Computed values

Y3AgAu2 in P4/mmm, No. 123 was studied in r2SCAN, where its resistivity times mean free path along worst axis equals 14.2 ×10⁻¹⁶ Ω m². Within r2SCAN+U+rVV10, Rb3PbCr2Cl9 in C2, No. 5 is found to have a magnetisation of 0.22 T. LaScPt2Zn in I-4m2, No. 119 ((001) biaxial strain, ε = +1.5%) was studied in r2SCAN, where its lattice constant a equals 4.154 Å, its lattice constant c equals 12.24 Å, its density equals 10.05 g/cm³, its mean distance to the nearest neighbour equals 2.793 Å, its shortest distance from Zn to its first shell of neighbours equals 2.682 Å and its longest distance from Zn to its first shell of neighbours equals 2.937 Å. CaLa2GeO6 in R-3, No. 148 was studied in r2SCAN, where its electronic permittivity equals 4.33, its ionic permittivity equals 21.7, its refractive index equals 2.08, its birefringence equals 0.068, its reflectance below the gap equals 0.123 and its electronic polarisability equals 16.5 Å³ per formula unit.